[derived from a search for surface states (r2SCAN+rVV10)] MgBe2Se3 (space group Imm2) (remark: may differ on a face or cut of like energy): surface band gap as a percentage of the bulk gap at the semi-local level = 96 %